DFT results

With r2SCAN meta-GGA, we obtain for CsCl-type CaHg (Pm-3m) a volume of 26.4 Å³ per atom.